First-principles data

According to r2SCAN+U, RbFeF4 (space group P4/mmm) (remark: has imaginary modes; without LO-TO splitting) has a highest zone-center phonon frequency of 521 cm-1.
According to rVV10, As₂CdSn₂ (space group R3̄m, no. 166) (remark: without LO-TO splitting) has a highest zone-center phonon frequency of 165 cm-1.
At the DFT-PBEsol level, YSbO3 (space group R3m) (remark: without LO-TO splitting) shows a highest zone-center phonon frequency of 663 cm-1.
At the DFT-r2SCAN level, Ba₂CoGa (space group R3m, no. 160) (under uniaxial strain of +0.5% in the [112̄0] direction) (remark: without LO-TO splitting) shows a highest zone-center phonon frequency of 186 cm-1.
According to WC, F₆LiPdRb (space group P312, no. 149) (remark: without LO-TO splitting) has a highest zone-center phonon frequency of 604 cm-1.
At the SevenNet-0 (machine-learned potential) level, CsF₆HfLi (space group P312, no. 149) (remark: without LO-TO splitting) shows a highest zone-center phonon frequency of 564 cm-1.
According to r2SCAN+U, LaNbO₆V (space group C2, no. 5) (remark: has imaginary modes; without LO-TO splitting) has a highest zone-center phonon frequency of 735 cm-1.
According to DFT-r2SCAN, Ca₂O₈Ti₃ (space group C2/m, no. 12) (remark: without LO-TO splitting) has a highest zone-center phonon frequency of 697 cm-1.